According to the bands' velocities (r2SCAN, with PBEsol's spin-orbit correction), ordered CuTe₀.₂₅S₀.₇₅ (I4̄2m) (spin-orbit: if heavy) has a r2SCAN plasma frequency of 3.50 eV.